Calculated properties

ScIn4N5 (I-4m2)
functional: r2SCAN
min. optical phonon freq. at Γ (imag. as negative): 77.43 1/cm

orthorhombic YAgSSe (Cmm2), uniaxial [010] strain of +2.25%
functional: r²SCAN+D3(BJ)-ATM
min. optical phonon freq. at Γ (imag. as negative): 31.32 1/cm

rhombohedral In₂Sc₃N₅ (R3m)
functional: PBEsol
min. optical phonon freq. at Γ (imag. as negative): 51.46 1/cm
average high-frequency dielectric constant: 6.976
isotropically averaged refractive index n(λ → ∞): 2.641

LiLa2AuO2Te2 (P-4m2), +1.5% biaxial strain in the (001) plane, other dimensions held
functional: r²SCAN+D3(BJ)
min. optical phonon freq. at Γ (imag. as negative): 29.74 1/cm
average high-frequency dielectric constant: 7.648
isotropically averaged refractive index n(λ → ∞): 2.765

LiTiPdTl (F-43m)
functional: PBEsol
min. optical phonon freq. at Γ (imag. as negative): 152.0 1/cm
extraordinary minus ordinary refractive index: 0.000

orthorhombic YSF (Pnma), biaxial ε_∥ = -2%, (001) plane
functional: PBEsol
min. optical phonon freq. at Γ (imag. as negative): 42.65 1/cm
average high-frequency dielectric constant: 4.692
isotropically averaged refractive index n(λ → ∞): 2.166

orthorhombic MgTiN₂ (Pmmn)
functional: PBEsol
min. optical phonon freq. at Γ (imag. as negative): -178.5 1/cm

monoclinic ScInS₃ (P2₁/m)
functional: HSE06+D3
min. optical phonon freq. at Γ (imag. as negative): 30.13 1/cm

InAl2GaBAs5 (Cm), +1% biaxial strain in the (001) plane
functional: PBEsol
min. optical phonon freq. at Γ (imag. as negative): 50.44 1/cm

WC-type MoN, +0.75% [11̄00]/[112̄0] shear strain
functional: PBEsol
min. optical phonon freq. at Γ (imag. as negative): 507.0 1/cm

BaNi2Cu3 (P6/mmm)
functional: PET-OMat-S (machine-learned potential)
min. optical phonon freq. at Γ (imag. as negative): 83.39 1/cm

orthorhombic Ta₂NbAsP₂ (Amm2), uniaxial [001] strain of -2%
functional: HSE06
min. optical phonon freq. at Γ (imag. as negative): 141.9 1/cm